Computed values

When Hf2AuZn6 in P-3m1 is calculated with r2SCAN meta-GGA, the CIE 1976 lightness is 79, the redness (a*) is 1, the CIELAB yellow-blue coordinate b* is 6 and the C*ab is 6.

We ran r2SCAN meta-GGA on ScZr2Ni9 in P4/mmm and found that its mean Bader atomic volume of scandium is 9.3 Å3, its mean Bader atomic volume of zirconium is 12.0 Å3 and its mean Bader atomic volume of nickel is 13.2 Å3.

We ran r2SCAN meta-GGA on La5Rh3Al2 in I213 and found that its E_form is -0.72 eV per atom.

When PdPt4Au in P4/mmm is calculated with r2SCAN meta-GGA, the reflectance at 450 nm is 66 %, the reflectance at 550 nm is 72 %, the reflectance at 633 nm is 75 % and the reflectance at 650 nm is 76 %.

We ran r2SCAN+rVV10 on C21H21NO in P1 and found that its N 2p PDOS per atom integrated over occupied states is 3.1 and its occupied N 2p band centre relative to the VBM is -5.43 eV.

We ran r2SCAN meta-GGA on Zr3NbO8 in P-43m (remark: without LO-TO splitting) and found that its highest phonon wavenumber at q = 0 (without LO–TO splitting) is 661 cm⁻¹.

When Li2CaAl2Ge2 in R-3m is calculated with r2SCAN meta-GGA, the imaginary part of the dielectric constant due to interband transitions at 0.5 eV is 1.0, the imaginary part of the dielectric constant due to interband transitions at 0.75 eV is 0.68, the imaginary part of the dielectric constant due to interband transitions at 1 eV is 7.0, the imaginary part of the dielectric constant due to interband transitions at 1.25 eV is 11, the imaginary part of the dielectric constant due to interband transitions at 1.5 eV is 12 and the imaginary part of the dielectric constant due to interband transitions at 2 eV is 16.

When MgBi2 in C2/m is calculated with r2SCAN+rVV10, the spectral width of the indefinite-permittivity range is 0.00 eV and the average interband ε₂ between 800 and 2500 nm is 37.

We ran r2SCAN+rVV10 on Ca(NH3)(H5BN)2 in P21/c and found that its energy above the ground-state hull is 22 meV per atom, its energy of cohesion is 3.61 eV per atom and its D_calc is 1.25 g/cm^3.

When Ta2NbMn9 in P1 is calculated with r2SCAN meta-GGA, the mean atomic volume is 14.1 Å³/atom.

We ran r2SCAN meta-GGA on SrSc2O4 in Cmcm and found that its one-third of the trace of the high-frequency dielectric tensor is 4.203 and its long-wavelength index of refraction (isotropic average) is 2.050.

When Y2Co2Ru in C2/c is calculated with r2SCAN meta-GGA, the magnetization is 0.35 T and the spin polarisation P(EF) is -26 %.

When InSbSe in Pm is calculated with r2SCAN+rVV10 and r2SCAN, the Fröhlich α (electrons) is 0.404, the polaron binding energy for electrons is 8.7 meV, the electron effective mass including polaronic renormalisation is 0.39 m₀, the hole Fröhlich coupling constant is 0.714, the Eb (hole polaron) is 15 meV and the average LO phonon energy is 21 meV.

We ran DFT-LDA on Rb3Nb2S11 in C2/c (remark: doubtful: the differences between the cells may be largely numerical noise or rounding) and found that its electron effective mass m* is 4.68 m₀.

We ran r2SCAN meta-GGA on Tl2SiF6 in Fm-3m and found that its Fröhlich α (electrons) is 5.97, its hole Fröhlich coupling constant is 9.89 and its average LO phonon energy is 25 meV.

When MgV5O10 in P1 is calculated with HSE06 hybrid DFT, the largest absolute integrated magnetization in any V atomic sphere is 1.50 Bohr magnetons.

We ran r2SCAN+rVV10 on HgCd2SeS2 in Cmc21 and found that its S 3p PDOS per atom integrated over occupied states is 5.2 and its occupied S 3p band centre relative to the VBM is -2.35 eV.

We ran HISS on ZrPdSi in Pnma (under 2 GPa) and found that its calculated band gap Eg is 0.00 eV.

When InSnCu2 in P-3m1 (ordered P-3m1 structure with 50% unlike-atom pairs) is calculated with r2SCAN meta-GGA, the mean atomic volume is 18.5 Å³/atom.

We ran HSE06 + spin-orbit coupling on Mg2ScNbN4 in P2/m and found that its S (undoped, 600 K) is -291 μV K⁻¹ and its S (undoped, 900 K) is -207 μV K⁻¹.

We ran r2SCAN meta-GGA on Sc4RhIr2Ga in R-3m and found that its reflectance at 450 nm is 31 %, its reflectance at 550 nm is 40 %, its reflectance at 633 nm is 52 % and its reflectance at 650 nm is 55 %.

When Sc5ZrIn4 in P4/mmm is calculated with r2SCAN meta-GGA, the stiffness matrix element C11 is 118 GPa, the stiffness matrix element C12 is 38.7 GPa, the stiffness matrix element C13 is 60.8 GPa, the stiffness matrix element C33 is 98.3 GPa, the stiffness matrix element C44 is 63.5 GPa and the stiffness matrix element C66 is 43.2 GPa.

We ran r2SCAN+U on La2NiPdO6 in C2/m and found that its energy above the ground-state hull is 9 meV per atom and its D_calc is 7.32 g/cm^3.

We ran r2SCAN+rVV10 on Cs4PoS in P4/mmm and found that its energy above the ground-state hull is 43 meV per atom, its energy of cohesion is 2.60 eV per atom, its D_calc is 4.12 g/cm^3 and its ΔHf (incl. SOC) is -1.135 eV per atom.

When Si4H8N2S2 in C2/c is calculated with r2SCAN+rVV10+SOC, the hole conductivity effective mass (directional harmonic mean) is 4.194 m₀.

We ran optB88-vdW on a TiTaCN(11-20) slab in R3m (6.1-Å-thick slab) (remark: doubtful: it includes the strain energy of another functional's geometry) and found that its surface energy per unit area is 3.30 J/m2.

When Ba15Zr4Ti12SnO48 in R3m is calculated with the Bethe-Salpeter equation (on r2SCAN's bands), the BSE binding energy of the lowest singlet exciton is 0.487 eV and the E(S1) − E(T1) is 49.8 meV.

We ran r2SCAN+rVV10 on Pd (001) deposited on NbN (110) and found that its interface spacing is 1.98 angstrom.

We ran HSE06 hybrid DFT on wolframite-type NiMoO4 (remark: not the ground state) and found that its minimum optical phonon frequency ω_min at the Γ point (imaginary modes negative) is 100.8 cm⁻¹.

When Ca3TeS2 in Immm is calculated with r2SCAN+rVV10, the ⟨q_Bader⟩(Ca) is 1.50 e, the ⟨q_Bader⟩(Te) is -1.43 e and the ⟨q_Bader⟩(S) is -1.54 e.

We ran r2SCAN + spin-orbit coupling on IrBi2 in P21/c (remark: The undoped crystal's own electrons and holes change the coefficient by 10 μV/K or more up to 10²⁰ per cm³ at 300 K, up to 10²⁰ at 600 K and up to 10²¹ at 900 K, and the second set's often at heavier doping and lower temperature too. Those values, of which some even have their sign reversed, hang on the overlap, and on giving electrons and holes the same relaxation time. HSE06 gives these bands a gap of 0.07 eV) and found that its undoped Seebeck coefficient α at room temperature (scattering rate ∝ DOS) is -61 μV K⁻¹, its undoped Seebeck coefficient α at 600 K (scattering rate ∝ DOS) is -47 μV K⁻¹ and its undoped Seebeck coefficient α at 900 K (scattering rate ∝ DOS) is -35 μV K⁻¹.

We ran PBEsol+DMFT on FeCoNi3 in Cmcm and found that its highest long-lived on-site d-electron moment in the paramagnetic (PM) phase is 2.362 Bohr magnetons and its largest instantaneous d-shell magnetic moment is 2.649 Bohr magnetons.